Calculated properties

- Dy₂OS₂ [P2₁/c, #14], T/K = 600: r2SCAN meta-GGA frequency below which heat is carried in 100 nm grains (50%) 53 cm-1, frequency below which heat is carried in 100 nm grains (90%) 157 cm-1
- akimotoite (MgSiO3) [R-3], at 600 K: r2SCAN meta-GGA frequency below which heat is carried in 100 nm grains (50%) 176 cm-1, frequency below which heat is carried in 100 nm grains (90%) 464 cm-1
- aragonite-type barium carbonate, T/K = 300: r2SCAN meta-GGA frequency below which heat is carried in 100 nm grains (50%) 60 cm-1
- P₂S₇ [P1̄, #2], T/K = 300: r2SCAN+rVV10 frequency below which heat is carried in 100 nm grains (50%) 44 cm-1, frequency below which heat is carried in 100 nm grains (90%) 182 cm-1
- CaNi2Fe(PO4)3 [Imma], at 600 K: r2SCAN+U frequency below which heat is carried in 100 nm grains (50%) 79 cm-1, frequency below which heat is carried in 100 nm grains (90%) 457 cm-1
- MnPdAsO6 [C2/c], at 300 K: r2SCAN+U frequency below which heat is carried in 100 nm grains (50%) 110 cm-1, frequency below which heat is carried in 100 nm grains (90%) 257 cm-1
- MgRh₂IrO₆ [R3, #146], T/K = 600: r2SCAN meta-GGA frequency below which heat is carried in 100 nm grains (50%) 93 cm-1, frequency below which heat is carried in 100 nm grains (90%) 182 cm-1
- ZnCoCr₄O₈ [F4̄3m, #216], T/K = 600: r2SCAN+U frequency below which heat is carried in 100 nm grains (50%) 110 cm-1, frequency below which heat is carried in 100 nm grains (90%) 273 cm-1
- Cs4Pa3O10 [I4/mmm], at 600 K: r2SCAN meta-GGA frequency below which heat is carried in 100 nm grains (50%) 81 cm-1, frequency below which heat is carried in 100 nm grains (90%) 319 cm-1
- Sc2(CN2)3 [R-3c], at 300 K: r2SCAN meta-GGA frequency below which heat is carried in 100 nm grains (50%) 92 cm-1
- Ca3Al2O6 [I4/mmm], at 600 K: r2SCAN meta-GGA frequency below which heat is carried in 100 nm grains (50%) 215 cm-1, frequency below which heat is carried in 100 nm grains (90%) 545 cm-1
- V₃As₂O₉ [P4bm, #100], T/K = 600: r2SCAN+U+rVV10 frequency below which heat is carried in 100 nm grains (50%) 72 cm-1, frequency below which heat is carried in 100 nm grains (90%) 374 cm-1
- baddeleyite titanium dioxide, T/K = 300: r2SCAN meta-GGA frequency below which heat is carried in 100 nm grains (50%) 153 cm-1, frequency below which heat is carried in 100 nm grains (90%) 375 cm-1
- rosiaite-type manganese antimonate, T/K = 300: r2SCAN+U frequency below which heat is carried in 100 nm grains (50%) 96 cm-1, frequency below which heat is carried in 100 nm grains (90%) 313 cm-1
- Ca₆PdO₈ [Fm3̄m, #225], T/K = 600: r2SCAN meta-GGA frequency below which heat is carried in 100 nm grains (50%) 100 cm-1, frequency below which heat is carried in 100 nm grains (90%) 275 cm-1
- MgGeN2 [Cm], at 300 K: r2SCAN meta-GGA frequency below which heat is carried in 100 nm grains (50%) 152 cm-1, frequency below which heat is carried in 100 nm grains (90%) 287 cm-1
- NiPtS₄ [P2/m, #10], T/K = 600: r2SCAN+rVV10 frequency below which heat is carried in 100 nm grains (50%) 93 cm-1, frequency below which heat is carried in 100 nm grains (90%) 176 cm-1
- Y₃NbO₇ [C222₁, #20], T/K = 300: r2SCAN meta-GGA frequency below which heat is carried in 100 nm grains (50%) 79 cm-1, frequency below which heat is carried in 100 nm grains (90%) 306 cm-1
- layered double perovskite La₂CuSnO₆, T/K = 600: r2SCAN meta-GGA frequency below which heat is carried in 100 nm grains (50%) 52 cm-1, frequency below which heat is carried in 100 nm grains (90%) 384 cm-1
- Mg₂In₂Se₅ [P3̄m1, #164], T/K = 300: r2SCAN+rVV10 frequency below which heat is carried in 100 nm grains (50%) 54 cm-1, frequency below which heat is carried in 100 nm grains (90%) 92 cm-1
- FeMo3S4 [P-1], at 300 K: r2SCAN meta-GGA frequency below which heat is carried in 100 nm grains (50%) 64 cm-1, frequency below which heat is carried in 100 nm grains (90%) 220 cm-1
- beta-iron(II) selenide [P4/nmm, #129], T/K = 300: r2SCAN+rVV10 frequency below which heat is carried in 100 nm grains (50%) 58 cm-1, frequency below which heat is carried in 100 nm grains (90%) 197 cm-1
- CsCa(CO₃)F [P6̄2m, #189], T/K = 300: r2SCAN meta-GGA frequency below which heat is carried in 100 nm grains (90%) 270 cm-1
- Ni₂PdTiO₆ [R3, #146], T/K = 300: r2SCAN+U frequency below which heat is carried in 100 nm grains (50%) 108 cm-1, frequency below which heat is carried in 100 nm grains (90%) 218 cm-1